Calculated properties

Within DFT (PBEsol), Li₂CdSiSe₂Te₂ (C2, no. 5) is found to have a frequency of the lowest Γ-point optical mode (negative values denote imaginary frequencies) of 45.03 cm⁻¹, an ε_∞ (isotropic average) of 6.862 and a zero-frequency electronic refractive index (directional average) of 2.620.
Within PET-MAD-S 1.6 (machine-learned potential), Rb₂CaBr₄ (C2/m, no. 12) is found to have a frequency of the lowest Γ-point optical mode (negative values denote imaginary frequencies) of 42.58 cm⁻¹.
Within r2SCAN meta-GGA, CaRuPdIn (F4̄3m, no. 216) is found to have a frequency of the lowest Γ-point optical mode (negative values denote imaginary frequencies) of 121.8 cm⁻¹.
USbTe (I4/mmm, no. 139) was studied in r2SCAN meta-GGA (remark: doubtful), where its frequency of the lowest Γ-point optical mode (negative values denote imaginary frequencies) equals 52.97 cm⁻¹.
Within r2SCAN meta-GGA, Hf₂ZrTiO₈ (Cmm2, no. 35) is found to have a frequency of the lowest Γ-point optical mode (negative values denote imaginary frequencies) of 76.85 cm⁻¹, an ε_∞ (isotropic average) of 5.024 and a zero-frequency electronic refractive index (directional average) of 2.241.
NiWF6 (R-3) was studied in DFT-LDA, where its frequency of the lowest Γ-point optical mode (negative values denote imaginary frequencies) equals 148.5 cm⁻¹.
RbMg4P2As (P4/mmm) (+1.2% uniaxial strain along [100]) was studied in DFT (PBEsol), where its frequency of the lowest Γ-point optical mode (negative values denote imaginary frequencies) equals 29.98 cm⁻¹.
Within r2SCAN+D3(BJ), nitrogen dioxide (P1̄, no. 2) (under 4 GPa pressure) is found to have a frequency of the lowest Γ-point optical mode (negative values denote imaginary frequencies) of 119.4 cm⁻¹.